Q: What does r²SCAN give for Ti2PdAl [P4/mmm]?
A: The largest sphere-integrated spin magnetic moment is 0.70 Bohr magnetons.

Task: estimate the r²SCAN result for the (101) surface of BiMnO3 [Pnma].
Answer: vacuum work function 3.7 eV

Q: What does r²SCAN+rVV10 shifted to the HSE06 gap give for SrNaKCl4 [Imma]?
A: The refractive index for 589 nm light polarised parallel to the a-axis is 1.59, the refractive index n along [010] at λ = 589 nm is 1.61 and the refractive index n_c at 589 nm is 1.60.

Task: estimate the r²SCAN+D3(BJ)-ATM result for BiBa4Se2 [I4_1/amd].
Answer: near-Fermi-level density of states (DOS, window half-width ≈ 0.4 eV) 0.647 states/eV per atom

Task: estimate the r²SCAN + spin-orbit coupling result for AuBa2As [Fm-3m] (remark: The undoped crystal's own electrons and holes change the coefficient by 10 μV/K or more up to 10¹⁸ per cm³ at 600 K and up to 10¹⁹ at 900 K, and the second set's often at heavier doping and lower temperature too. Those values hang on the gap, and on giving electrons and holes the same relaxation time. r2SCAN usually makes a gap too narrow. HSE06 gives these bands a gap of 0.86 eV).
Answer: thermoelectric power of the undoped crystal at 600 K with density-of-states scattering -513 uV/K and thermoelectric power of the undoped crystal at 900 K with density-of-states scattering -357 uV/K

Task: estimate the r²SCAN result for Sr3Ga3Ge2SbO14 [P321].
Answer: magnitude of C_Q(Ga) 26.6 MHz, highest nuclear quadrupole resonance frequency of gallium 13.3 MHz, EFG V_zz (Ge) -6.53 ×10²¹ V/m², asymmetry parameter of the electric field gradient at Ge 0.00, magnitude of C_Q(Ge) 30.9 MHz and highest nuclear quadrupole resonance frequency of germanium 5.16 MHz

Task: estimate the r²SCAN+rVV10 result for I4/mmm TiAl3(101) on P-3m1 HfS2(0001).
Answer: shortest film–substrate distance 2.28 angstrom and interface dipole Δ -0.743 eV

Task: estimate the r²SCAN result for Ti5ZnN6 [C2/m].
Answer: imaginary part of the interband dielectric function at 3 eV 4.8 and imaginary part of the interband dielectric function at 5 eV 8.9

Q: What does r²SCAN give for Mg23Y6C [Fm-3m]?
A: The compression modulus is 44 GPa.

Task: estimate the r²SCAN result for Rh2MgSb [Fm-3m].
Answer: d_NN(Mg–Rh) 2.73 angstrom and d_NN(Rh–Sb) 2.73 angstrom

Q: What does r²SCAN give for NbInO4 [Cmmm] (remark: has imaginary modes)?
A: The high-frequency dielectric constant ε_∞ is 5.01, the real part of the refractive index is 2.24, the optical birefringence is 0.380, the electronic zero-frequency reflectivity R(0) is 0.146, the electronic part of the polarisability (α_el) is 10.1 Å³ per formula unit and the largest ω_LO among the polar modes is 823 cm⁻¹.

Task: estimate the r²SCAN result for BeCaF4 [I4_1/a].
Answer: m_e* in the ab plane 0.56 mₑ and electron effective mass along c 0.61 mₑ

Task: estimate the r²SCAN result for In2Pd4Ca3 [C2/m].
Answer: DOS(E_F) 0.48 per eV per atom

Q: What does r²SCAN give for GaPd3La4 (001) [Pmm2] (La-terminated, with Pd, Pd, La and La beneath)?
A: The vacuum work function is 2.6 eV.

Q: What does r²SCAN+rVV10 give for Al (111) bonded to La2SiO5 (−101) (remark: this method failed its lab check)?
A: The W_sep is 0.95 J/m², the adhesion work (no more than twice the surface energy of the metal) is 0.95 J/m² and the Young–Dupré contact angle is 94 deg.

Task: estimate the r²SCAN result for Sr2RhPd3As4 [P-4m2].
Answer: abs. cross section per particle volume (small sphere in water, 400–700 nm) 30 μm²/μm³ and abs. cross section per particle volume (small sphere in water, 700–1350 nm) 6.0 μm²/μm³

Task: estimate the HSE06 + spin-orbit coupling result for RuNbP [Pnma].
Answer: intrinsic electrical conductivity in the a direction divided by the relaxation time at 300 K 91 ×10¹⁸ per Ω m s, intrinsic electrical conductivity in the a direction divided by the relaxation time at 600 K 91 ×10¹⁸ per Ω m s, intrinsic electrical conductivity in the a direction divided by the relaxation time at 900 K 92 ×10¹⁸ per Ω m s, intrinsic σ/τ along b at 300 K 100 ×10¹⁸ per Ω m s, intrinsic σ/τ along b at 600 K 100 ×10¹⁸ per Ω m s and intrinsic σ/τ along b at 900 K 100 ×10¹⁸ per Ω m s

Task: estimate the r²SCAN+U result for MnO5S (11-1) [C2/c] (O-terminated, with O and O beneath, from the bulk band edges).
Answer: surface EA 7.5 eV

Task: estimate the HSE06 + spin-orbit coupling result for electrons in KSnAs [P63mc].
Answer: (S²σ/τ)_max at T = 300 K 15 ×10¹⁰ W/(m K² s), (S²σ/τ)_max at T = 600 K 47 ×10¹⁰ W/(m K² s) and (S²σ/τ)_max at T = 900 K 84 ×10¹⁰ W/(m K² s)

Q: What does PET-OMat-S (machine-learned potential) give for Mg3Zn4Te7 [R3m]?
A: The C44 is 12.81 GPa, the polycrystalline Poisson's ratio ν (Hill average) is 0.321, the longitudinal wave velocity of the polycrystalline aggregate is 3.601 km/s, the polycrystalline transverse sound velocity is 1.851 km/s and the θ_D from elastic constants is 195.1 K.

Task: estimate the r²SCAN result for Hf4NiSi [P4/mcc].
Answer: local magnetic moment on Hf 0.05 Bohr magnetons

Q: What does r²SCAN give for AgKCs2F6 [Fm-3m]?
A: The F 2p orbital occupancy per atom is 5.7 and the VBM-referenced center of mass of the occupied F 2p partial DOS is -2.08 eV.

Task: estimate the r²SCAN result for Ir2RuW [Cmcm].
Answer: theoretical band gap 0.0 eV

Task: estimate the r²SCAN + spin-orbit coupling result for CdSrGeCl6 [P4_2nm].
Answer: VB spin splitting 8 meV and spin-splitting energy ΔE (CB) 59 meV